Simulation summary

Compound & Space group & Case & Functional & Remark & Result \\
\hline
Ni5ZrP & P4/mmm, no. 123 & - & r2SCAN meta-GGA & - & absorption cross section per particle volume (C_abs/V) for a small sphere immersed in water, 400 to 700 nm 12 μm²/μm³; absorption cross section per particle volume (C_abs/V) for a small sphere immersed in water, 700 to 1350 nm 3.3 μm²/μm³ \\
BiAuSr2 & Fm-3m, no. 225 & in the Sr2AuSb lattice & r2SCAN0 & - & theoretical minimum direct energy gap 1.480 eV \\
Sc2Ca3O6 & I4/mmm, no. 139 & in the Sr3Sc2O6 lattice & WC & - & theoretical energy band gap 2.39 eV \\
SnGa2Se4 & Cccm, no. 66 & - & r2SCAN+rVV10 & - & mean Bader charge on gallium atoms 1.07 e; mean Bader charge on tin atoms 1.04 e; mean Bader charge on selenium atoms -0.80 e \\
Ca2Bi2Se5 & P-3m1 & N on Se's site, site 2d at 1/3 2/3 0.41 & r2SCAN+rVV10 with HSE06 band edges & further charges may be stable & charge-state transition level (-1/0) referenced to the VBM 0.06 eV; charge-state transition level (-1/0) under the CBM 1.38 eV \\
Ga3CoO6 & P2_1/m, no. 11 & - & r2SCAN+U & - & density 5.97 g cm⁻³; energy above the convex hull of competing phases 31 meV/atom \\
Ba5TeS4 & C2/m, no. 12 & - & r2SCAN+rVV10 & - & ΔE(VB1–VB2) 0.18 eV \\
a-ZrO2 with a crystalline Ir3Ru overlayer, interfacial oxygen 7 nm⁻² & - & - & r2SCAN with HSE06 band edges & a learned potential made the glass; doubtful & Schottky barrier Φp 2.097 eV \\
OsAgF6 & R-3, no. 148 & - & r2SCAN meta-GGA & - & electron effective mass m* 20.00 m0 \\
Zn2Ba3O5 & Cmcm, no. 63 & - & r2SCAN meta-GGA & - & theoretical energy band gap 2.17 eV \\
chalcopyrite AgInSe2 & I-42d & holes & HSE06 + spin-orbit coupling & - & S at carrier concentration 1e+18 cm⁻³ and T = 600 K 578 μV/K; S at carrier concentration 1e+19 cm⁻³ and T = 600 K 384 μV/K; S at carrier concentration 1e+20 cm⁻³ and T = 600 K 213 μV/K; S at carrier concentration 1e+21 cm⁻³ and T = 600 K 95 μV/K \\
Al3Au9Sr & C2/m, no. 12 & - & r2SCAN meta-GGA & - & 4d-projected local density of states at the Fermi level per eV per strontium atom 0.35; 5d-projected local density of states at the Fermi level per eV per gold atom 0.080; 3p-projected local density of states at the Fermi level per eV per aluminum atom 0.37 \\
MgGeO3 ilmenite & - & mobile electrons & HSE06 + spin-orbit coupling & - & S at carrier concentration 1e+18 cm⁻³ and T = 300 K -358 μV/K; S at carrier concentration 1e+19 cm⁻³ and T = 300 K -173 μV/K; S at carrier concentration 1e+20 cm⁻³ and T = 300 K -50 μV/K \\
NiAgF2 & R-3m, no. 166 & - & r2SCAN+U+rVV10 & - & 4d-projected local density of states at the Fermi level per eV per silver atom 0.020; 3d-projected local density of states at the Fermi level per eV per nickel atom 0.020; 2p-projected local density of states at the Fermi level per eV per fluorine atom 0.001 \\
amorphous O60Al40 & - & Va_O center, average over sites & HSE06 hybrid DFT & this method failed its lab check; a learned potential made the glass & charge-state transition level (+1/+2) referenced to the VBM 4.46 eV; charge-state transition level (+1/+2) under the CBM 1.00 eV; charge-state transition level (0/+1) referenced to the VBM 3.39 eV; charge-state transition level (0/+1) under the CBM 2.07 eV; charge-state transition level (-2/-1) referenced to the VBM 5.04 eV; charge-state transition level (-2/-1) under the CBM 0.42 eV \\
WTeO6 & Fm-3m, no. 225 & - & r2SCAN meta-GGA & - & formation energy relative to the convex hull 58 meV/atom; cohesive energy per atom 4.97 eV/atom; density 6.29 g cm⁻³; spin-orbit-corrected formation energy per atom -1.547 eV/atom \\